formula	space group	method	electron effective mass m* [m_0]	experiment
tetragonal AgCsI$_{2}$	P4/nmm	r2SCAN+D3(BJ)+SOC	0.41	-
rhombohedral bismuth(III) sulfate	R-3	DFT-r2SCAN	4.60	-
Cu2In2O5	Pna21	DFT-r2SCAN	0.33	-
orthorhombic lead(II) sulfide	Cmcm	r2SCAN+rVV10	0.24	PbS (Fm-3m): electron mass = 0.16 m_e (300 K, n-type, 1-17e17 cm-3, apparent Faraday mass assuming spherical energy surfaces, Faraday rotation)
Sr3PN	Pm-3m	r2SCAN+rVV10	0.37	-
monoclinic Ga$_{10}$GeO$_{20}$Sr$_{3}$	C2/m	DFT-r2SCAN	0.34	-
monoclinic K$_{2}$Se$_{4}$TbY	P2/m	r2SCAN+rVV10	0.54	-
rhombohedral Rb$_{4}$Se$_{8}$SmTm$_{3}$	R-3m	r2SCAN+rVV10	0.53	-